First-principles data

* AlAs: r2SCAN+rVV10 work of adhesion to Ag(001) by r2SCAN+rVV10 1.16 J/m², energy of the interface with Ag(001) by r2SCAN+rVV10 1.10 J/m², wetting ratio with Ag(001) by r2SCAN+rVV10 0.46